We ran r2SCAN shifted to the HSE06 gap on PdAgNa2O4 (P2/m) and found that its theoretical absorption edge offset above Eg is 0.09 eV and its threshold energy for direct absorption of 10 per micrometer is 2.05 eV.
When SnGaPt4 (P4/mmm) is calculated with r2SCAN meta-GGA, the g(EF) is 0.32 per eV per atom.